Calculated properties

sinoite (disilicon dinitride oxide), nitrogen-boron pair (NO–BSi) by HSE06 → (-1/-2) charge transition level above the VBM 3.74 eV, (-1/-2) charge transition level below the CBM 2.87 eV